Simulation summary

Q: What does r²SCAN+rVV10 give for Mn$_2$Au(001)/Ta$_3$Al$_2$C(100)?
A: The work of separation is 4.37 J/m², the minimum distance across the interface d$_{min}$ is 1.93 angstrom and the ΔΦ (Mn$_2$Au relative to Ta$_3$Al$_2$C) is -0.51 eV.

Q: What does r²SCAN+rVV10 give for Xe(100)/Bi$_{12}$SiO$_{20}$(100)?
A: The work of separation is 0.165 J/m², the minimum distance across the interface d$_{min}$ is 3.45 angstrom and the dipole potential step across the interface is -0.171 eV.

Q: What does r²SCAN+rVV10 give for Cu$_2$HgGeS$_4$(110)/GdAlO$_3$(100)?
A: The work of separation is 0.93 J/m², the minimum distance across the interface d$_{min}$ is 1.87 angstrom and the dipole potential step across the interface is -0.07 eV.

Q: What does r²SCAN+rVV10 give for CaMg$_2$Bi$_2$(0001)/BaSnO$_3$(110)?
A: The work of separation is 1.31 J/m² and the minimum distance across the interface d$_{min}$ is 1.90 angstrom.

Task: estimate the r²SCAN+rVV10 result for AgInS$_2$(101)/MgGeAs$_2$(101), coincidence cell 2.
Answer: work of separation 0.97 J/m², closest atomic contact across the interface 2.40 angstrom and potential energy step across the interfacial dipole layer 0.97 eV

Task: estimate the r²SCAN+rVV10 result for Xe(110)/Rb$_2$PtS$_2$(011).
Answer: work of separation 0.139 J/m², minimum distance across the interface d$_{min}$ 3.87 angstrom and dipole potential step across the interface 0.0884 eV

Q: What does r²SCAN+rVV10 give for Fm-3m Li2S(111) on P-31m SrSb2O6(11-20)?
A: The work of separation is 0.83 J/m², the minimum distance across the interface d$_{min}$ is 1.82 angstrom and the dipole potential step across the interface is -1.40 eV.

Task: estimate the r²SCAN+rVV10 result for P63mc CdS(10-10) on Pnma SrY2O4(100).
Answer: work of separation 0.53 J/m², minimum distance across the interface d$_{min}$ 2.15 angstrom and dipole potential step across the interface 1.30 eV